First-principles data

r²SCAN+D3 predicts that ferroelectric tin thiohypodiphosphate has a unit-cell volume of 466.6 Å³ and a number of atoms in the cell of 20. r²SCAN+rVV10 gives orthorhombic La6GeSb2 (space group Amm2) a unit-cell volume of 575.8 Å³ and a number of atoms in the cell of 18. r²SCAN+rVV10 gives hexagonal U3ScSb5 (uranium scandium antimonide) (space group P63/mcm) a unit-cell volume of 467.1 Å³, a number of atoms in the cell of 18 and a volume per atom of 25.95 Å³. PET-OMAD-S (machine-learned potential) gives Al6N5As (space group R3) a unit-cell volume (hexagonal axes) of 434.0 Å³ and a number of formula units Z of 3. r2SCAN predicts that MgZn3Si4N8 (space group C2) has a unit-cell volume of 330.0 Å³ and a number of formula units Z of 2. PBE gives rhombohedral intermetallic NbAl (space group R-3m) a unit-cell volume (hexagonal axes, Z = 3) of 104.3 Å³. r2SCAN gives monoclinic intermetallic PdGaSn3 (space group C2/m) a unit-cell volume of 463.6 Å³ and a number of atoms in the cell of 20. LDA predicts that Cd2Br3I (space group P-6m2) has a unit-cell volume of 204.4 Å³, a number of atoms in the cell of 6 and a volume per atom of 34.06 Å³.